[PBEsol, at 300 K with vibrations, on the crystal relaxed again in that] diiron arsenide (space group P4/nmm, #129): conventional cell volume = 73.98 Å³, number of atoms in the cell = 6
[DFT (r2SCAN)] TiSiC₂ (space group Pmn2₁, #31): unit cell volume (Z = 2) = 93.46 Å³, volume per atom = 11.68 Å³
[DFT (r2SCAN)] BiZr₃Te₂ (space group P6̄2m, #189): unit cell volume (Z = 1) = 149.6 Å³
[DFT-LDA] ScZn₂In (space group P4/mmm, #123): volume of the unit cell = 68.88 Å³, number of formula units Z = 1, volume per atom = 17.22 Å³
[CHGNet 0.3.0 (machine-learned potential)] Ta₂W₅ (space group C2/m, #12): unit-cell volume (14 atoms) = 233.4 Å³
[TM] ZrAg3 (space group Pm-3m): cell volume V = 74.35 Å³, number of atoms in the cell = 4, volume per atom = 18.59 Å³
[MACE-MPA-0 (machine-learned potential)] Hg₃Te₂Cl₂ (space group I2₁3, #199): conventional cell volume = 898.5 Å³, number of formula units Z = 4
[Stillinger-Weber (force field)] Zn5CdS5Se (space group P2): unit cell volume = 255.1 Å³, number of atoms in the cell = 12
[DFT (r2SCAN)] CaPbF6 (space group R-3): volume of the conventional unit cell (hexagonal axes) = 300.9 Å³, number of atoms in the cell = 24, volume per atom = 12.54 Å³
[DFT (PBEsol)] PtNiCu2 (space group R-3m): unit cell volume (hexagonal axes) = 147.5 Å³, number of formula units Z = 3
[DFT (PBEsol)] TiRu₃CN₃ (space group P3m1, #156): unit cell volume = 79.76 Å³, number of formula units Z = 1
[DFT-LDA] CdMg3S4 (space group Pmm2): conventional cell volume (8 atoms) = 178.5 Å³
[DFT (r2SCAN)] silver antimony sulfide (space group Pnma, #62): unit-cell volume (16 atoms) = 382.4 Å³, volume per atom = 23.90 Å³
[hybrid DFT (HSE06)] bismuth oxyfluoride (space group Pnma, #62): volume of the conventional unit cell (Z = 4) = 179.3 Å³, volume per atom = 14.94 Å³
[DFT (r2SCAN)] Ca₅Pd₂Ga (space group I4/mcm, #140): cell volume V (Z = 4) = 866.2 Å³
[DFT (PBE)] Ti₄CrAs (space group P4/mcc, #124): volume of the unit cell (Z = 2) = 195.1 Å³, volume per atom = 16.26 Å³
[DFT (r2SCAN)] MgIn2O4 (space group I4/mmm): cell volume = 160.5 Å³, number of atoms in the cell = 14
[r2SCAN+rVV10] NbNi₃ (space group Pm3̄n, #223): cell volume = 97.48 Å³, number of atoms in the cell = 8
[DFT (PBE)] Zn₂Ga₂O₅ (space group P6₃/mmc, #194): cell volume V (18 atoms) = 205.6 Å³
[PET-OMAD-S (machine-learned potential)] Mg₂InBi (space group Pmmn, #59): unit cell volume = 196.7 Å³, number of formula units Z = 2
[DFT (r2SCAN)] Sc₂RhAg (space group P4/mmm, #123): unit cell volume (Z = 1) = 72.40 Å³
[Stillinger-Weber (force field)] Zn₃STe₂ (space group Cc, #9): volume of the conventional unit cell (Z = 4) = 609.9 Å³
[DFT (PBEsol)] Ru₃Rh₂CoAl₆ (space group Immm, #71): unit cell volume = 308.0 Å³, number of formula units Z = 2
[DFT (PBEsol)] PtAu (space group Cmmm, #65): unit cell volume (4 atoms) = 64.40 Å³, volume per atom = 16.10 Å³